DFT results

r²SCAN predicts that Co2GaSbV2 (I-42d) has a shear modulus of elasticity of 80.2 GPa, a Young's modulus (Y) of 208 GPa, a transverse contraction ratio of 0.30, a volumetric mass density of 7.66 g/cm³, a bulk modulus under hydrostatic loading of 172 GPa and a universal elastic anisotropy index of 0.05.
r2SCAN+rVV10 gives SrSe2 (C2/c) a shear modulus of elasticity of 18.6 GPa, a Young's modulus (Y) of 48.3 GPa, a transverse contraction ratio of 0.30, a volumetric mass density of 4.72 g/cm³, a bulk modulus under hydrostatic loading of 39.5 GPa and a universal elastic anisotropy index of 1.1.
r2SCAN+U predicts that Mn2FeV3(PO4)6 (P1) has a shear modulus of elasticity of 58.3 GPa, a Young's modulus (Y) of 154 GPa, a transverse contraction ratio of 0.32, a volumetric mass density of 3.37 g/cm³, a bulk modulus under hydrostatic loading of 144 GPa and a universal elastic anisotropy index of 0.15.
r2SCAN+rVV10 predicts that In2Mo3N6Zn (R3m) has a shear modulus of elasticity of 92 GPa and a Young's modulus (Y) of 241 GPa.